Computed values

| formula | space group | functional | result |
|---|---|---|---|
| LiPdF2 | R-3m | r²SCAN | cell volume (hexagonal axes) 127.1 Å³; number of formula units Z 3; volume per atom 10.59 Å³ |
| tetragonal In3 La1 Lu2 | #123 | r²SCAN | cell volume (Z = 1) 160.0 Å³ |
| monoclinic Hf5 N2 | #15 | GGA-PBEsol | cell volume 451.1 Å³; number of atoms in the cell 28 |
| Zr2CrTi2Mn | Cmcm | r²SCAN | cell volume (Z = 4) 400.2 Å³ |
| monoclinic Cd1 Mg1 Te3 Zn1 | #9 | PBEsol+D3 | cell volume (24 atoms) 752.6 Å³; volume per atom 31.36 Å³ |
| hexagonal B3 O6 Ti1 | #176 | r²SCAN | cell volume 240.8 Å³; number of formula units Z 2 |
| orthorhombic F4 Pd1 | #43 | MACE-MPA-0+D3(BJ) (machine-learned potential) | cell volume 539.0 Å³; number of atoms in the cell 40 |
| tetragonal Al2 Cu1 Y1 Zn1 | #107 | DFT-LDA | cell volume 167.7 Å³; number of atoms in the cell 10 |
| La2O2Te | I4/mmm | GGA-PBEsol | cell volume 215.8 Å³; number of formula units Z 2; volume per atom 21.58 Å³ |
| rhombohedral Ga5 N3 P2 | #160 | HSE | cell volume (hexagonal axes) 439.7 Å³; number of atoms in the cell 30 |
| rhombohedral As2 Cs3 Na3 | #166 | r²SCAN | cell volume (hexagonal axes) 979.1 Å³; number of formula units Z 3; volume per atom 40.79 Å³ |
| hexagonal Ga3 Ge2 Zn1 Zr3 | #189 | GGA-PBEsol | cell volume 153.2 Å³; number of atoms in the cell 9 |
| monoclinic Ag5 Pd3 | #10 | N12 | cell volume (8 atoms) 129.0 Å³ |
| La2AgZnSb4 | P-4m2 | PET-OMAD-S (machine-learned potential) | cell volume (Z = 1) 201.5 Å³ |
| orthorhombic Al2 Bi3 Ga1 | #44 | r²SCAN | cell volume 386.3 Å³; number of formula units Z 2 |
| Ba2Sc2O5 | Ima2 | r²SCAN | cell volume 587.2 Å³; number of formula units Z 4 |
| orthorhombic Bi1 Hf2 K1 O6 | #38 | GGA-PBEsol | cell volume 278.4 Å³; number of atoms in the cell 20; volume per atom 13.92 Å³ |
| hexagonal Ag1 Sb1 Sr1 | #189 | r2SCAN+rVV10 | cell volume (Z = 3) 241.9 Å³; volume per atom 26.88 Å³ |
| cubic Cu1 Sn2 | #225 | PET-OMAD-S (machine-learned potential) | cell volume (Z = 4) 260.4 Å³ |
| 15R-ZnS | - | GGA-PBE | cell volume (hexagonal axes) 607.8 Å³; number of formula units Z 15; volume per atom 20.26 Å³ |
| monoclinic Ge2 Li1 O6 Sb1 | #15 | r2SCAN+rVV10 | cell volume 486.8 Å³; number of atoms in the cell 40 |
| orthorhombic N1 Sn1 Ti3 | #63 | r²SCAN | cell volume 299.0 Å³; number of atoms in the cell 20 |
| GaAl5N6 | P3m1 | PET-MAD-S 1.6+D3(BJ) (machine-learned potential) | cell volume 125.6 Å³; number of formula units Z 1 |
| tetragonal La1 O1 P1 Zn1 | #129 | r2SCAN+rVV10 | cell volume 143.0 Å³; number of formula units Z 2; volume per atom 17.87 Å³ |
| rhombohedral Sb2 Sn2 Sr1 | #166 | r²SCAN | cell volume (hexagonal axes) 492.0 Å³; number of atoms in the cell 15 |
| Zr3Fe6Sn2C | P-3m1 | GGA-PBEsol | cell volume (Z = 1) 162.3 Å³ |
| hexagonal Mo2 N3 Zr1 | #182 | DFT-LDA | cell volume 124.2 Å³; number of atoms in the cell 12 |
| cubic K1 O1 Rb1 | #216 | HSE | cell volume (12 atoms) 288.1 Å³ |
| cubic In1 P1 Sc3 | #221 | r²SCAN | cell volume (5 atoms) 116.3 Å³ |
| HfTiW6 | Cmmm | r²SCAN | cell volume 261.0 Å³; number of atoms in the cell 16 |
| orthorhombic As1 In2 P1 | #43 | GFN1-xTB (tight binding) | cell volume 872.0 Å³; number of formula units Z 8 |
| rhombohedral Ba1 Nb1 O6 Ti1 Tl1 | #160 | HSE | cell volume (hexagonal axes) 402.9 Å³; number of formula units Z 3; volume per atom 13.43 Å³ |